Mo2V2W3 (C2/m, monoclinic) was studied in r2SCAN, where its C_abs/V of a small sphere in water (400–700 nm) equals 11 μm²/μm³ and its C_abs/V of a small sphere in water (700–1350 nm) equals 4.0 μm²/μm³.

weberite-type La3TaO7 (Cmcm) was studied in r2SCAN, where its electron effective mass equals 1.90 m_e.

Within strained cells' levels (r2SCAN, without spin-orbit coupling), Au4O5W (I4, tetragonal) (temperature: 600, bands: hse06, carriers: holes, doping: 19) is found to have a valence-band deformation potential of 4.4 eV.

Within r2SCAN+rVV10 shifted to the HSE06 gap, BaCuSe2TeY (Cmcm, orthorhombic) is found to have a calculated blueshift of the absorption onset from the bandgap of 0.84 eV, a photon energy at which the direct absorption coefficient reaches 10 μm⁻¹ of 3.33 eV, a direct absorption coefficient at 589 nm of 0.38 per μm and a theoretical maximum power conversion efficiency of a 0.5 μm thick solar cell from direct absorption of 12.1 %.

B4CaW (P6/mmm, hexagonal) was studied in r2SCAN, where its plasma frequency equals 4.85 eV, its vF,rms equals 7.26 ×10⁵ m/s, its bulk resistivity × electron mean free path equals 15.5 ×10⁻¹⁶ Ω m², its smallest intraband plasma frequency equals 2.72 eV, its maximum plasma frequency equals 5.62 eV and its product of bulk resistivity and mean free path (ρ0λ) along the optimal axis equals 11.8 ×10⁻¹⁶ Ω m².

amorphous In61Zn39 oxide was studied in r2SCAN+rVV10 (remark: a learned potential made the glass; this method failed its lab check; its conductivities tend to be low), where its κAF at 600 K equals 0.877 W m⁻¹ K⁻¹.

Y6MnSn2 (P-62m) was studied in r2SCAN, where its density of states at the Fermi level with spin-orbit coupling equals 0.60 per eV per atom.

Within r2SCAN+U, EuCuSF (P4/nmm) is found to have an avg. spin mag. moment per Eu (own + induced) of 6.99 μ_B.